C$_6$H$_2$O$_2$Cl$_4$ in P2$_1$/c / r2SCAN+D4 / theoretical density: 2.04 g cm⁻³ / energy above the convex hull of competing phases: 164 meV per atom
boron-doped silicon grown at 1200 °C with a dopant concentration of 10^19.45 cm⁻³ / VASP (PBEsol with hybrid band edges) / log₁₀(p/cm⁻³): 19.45 / acceptor ionization energy: 0.0274 eV / dopant supersaturation: -0.256 eV